DFT results

rocksalt YBi [Fm-3m] by AM05 → unit cell volume (Z = 4) 243.1 Å³, volume per atom 30.39 Å³
IrPdGe2Si2 [R-3m] by r2SCAN → unit cell volume (hexagonal axes) 298.5 Å³, number of atoms in the cell 18
BaSr3F8 [Pm-3m] by PET-MAD-S 1.6 (machine-learned potential) → unit cell volume 204.9 Å³, number of atoms in the cell 12, volume per atom 17.08 Å³
AgAl6 [R-3m] by r2SCAN → unit cell volume (hexagonal axes, Z = 3) 338.1 Å³
LaInBi2 [P6/mmm] by r2SCAN → unit cell volume (Z = 6) 777.3 Å³
ZnO [P4/nmm] by LDA → unit cell volume (4 atoms) 44.53 Å³
Y8As3PTe3 [R-3m] by r2SCAN+rVV10 → unit cell volume (hexagonal axes, Z = 3) 1238 Å³, volume per atom 27.50 Å³
GdY17Ga6O36 [Cm] by r2SCAN → unit cell volume 1595 Å³, number of atoms in the cell 120, volume per atom 13.29 Å³